First-principles data

Formula & Space group & Case & Method & Result \\
\hline
C3 Ge1 Nb1 Si2 Sn1 & Cm & - & PET-MAD-S 1.6 (machine-learned potential) & wavenumber of the lowest-lying optical phonon at the Brillouin zone centre (negative if imaginary) 125.2 cm⁻¹ \\
Mn1 O6 Pt3 & Cmmm & - & r2SCAN & total magnetic moment per atom 0.0 μB/atom \\
Ba2 In1 S5 Y1 & Cmc2$_1$ & - & r2SCAN+rVV10 shifted to the HSE06 gap & refractive index n$_a$ at 589 nm 2.45; refractive index along the b axis at 589 nm 2.41; refractive index for 589 nm light polarised parallel to the c-axis 2.44 \\
Al7 Ca6 O16 & I-43d & at 600 K & r2SCAN & median mean free path of heat-carrying phonons 37 nm; median group speed of heat-conducting phonon modes 4.3 km/s; median phonon lifetime (heat-carrying modes) 5.5 ps \\